First-principles data

1. ZnMoCl6 (R-3, no. 148): DFT (r2SCAN) average volume per atom 22 Å³/atom
2. AuCu2VSe4 (P-42m, no. 111): PBEsol+U lowest optical phonon frequency at Γ (imaginary shown as negative) 43.44 cm^-1
3. RbCaBr3 (Pnma), (100) surface, ending in 2 Br over Rb: r2SCAN+rVV10 energy of occupied surface states above the valence band maximum 0.51 eV, isotropic part of the surface stress tensor (positive for tension) 0.1 N/m
4. Sr4GaTaO8 (Cmmm), holes: r2SCAN+SOC S at carrier concentration 1e+18 cm⁻³ and T = 900 K 786 μV K⁻¹, S at carrier concentration 1e+19 cm⁻³ and T = 900 K 588 μV K⁻¹, S at carrier concentration 1e+20 cm⁻³ and T = 900 K 390 μV K⁻¹, S at carrier concentration 1e+21 cm⁻³ and T = 900 K 198 μV K⁻¹
5. Li3CuF6 (R-3): DFT (r2SCAN) density 3.30 g/cm^3, E_compound − E_competing phases 8 meV/atom, cohesive energy of the solid 3.98 eV atom⁻¹
6. Ti6VAl5 (P2/m): WC (remark: doubtful: it includes the strain energy of another functional's geometry) E_form -0.3 eV atom⁻¹
7. Li2CrCl4 (C2/c, no. 15): hybrid DFT (HSE06) calculated Eg (direct) 3.43 eV
8. VFe2Ni3 (P4/mmm, no. 123): DFT (PBEsol) magnetization M 1.0 μ_B/atom
9. HfTiCu (P4/nmm), -0.75% biaxial strain in the (110) plane: DFT (r2SCAN) average volume per atom 17 Å³/atom
10. LaNiPdSnSb (P4/nmm, no. 129): DFT (r2SCAN) E_form -0.8 eV atom⁻¹
11. perovskite barium zirconium sulfide (Pnma, no. 62), praseodymium-on-barium substitution: hybrid DFT (HSE06) (remark: 4f levels left out) (+1/0) CTL above the VBM 1.81 eV, (+1/0) CTL below the CBM 0.00 eV
12. YSe(100)/InAs(100) interface: r2SCAN+rVV10 minimum interfacial distance 2.83 Å, interfacial dipole -1.34 eV
13. Ca2Au3ZnSn4 (P-4m2, no. 115): DFT (r2SCAN) orbital-resolved DOS at EF for Ca 3d (eV⁻¹ per Ca atom) 0.19, orbital-resolved DOS at EF for Au 5d (eV⁻¹ per Au atom) 0.081, orbital-resolved DOS at EF for Zn 3d (eV⁻¹ per Zn atom) 0.010, orbital-resolved DOS at EF for Sn 5s (eV⁻¹ per Sn atom) 0.045, orbital-resolved DOS at EF for Sn 5p (eV⁻¹ per Sn atom) 0.39
14. CaIn2P2 (R-3m, no. 166), 300 K: r2SCAN+rVV10 κL,a 7.2 W/mK, b-axis lattice thermal conductivity 7.2 W/mK, κ_lat (c axis) 7.8 W/mK
15. monoclinic libethenite (copper hydroxyphosphate): r2SCAN+U largest sphere-integrated spin magnetic moment 0.75 μ_B, energy difference E_non-AM − EAM between the most stable non-altermagnetic and altermagnetic orders -1.0 meV per magnetic atom
16. barium hexafluorosilicate (F-43m, no. 216): DFT (r2SCAN) incompressibility 34 GPa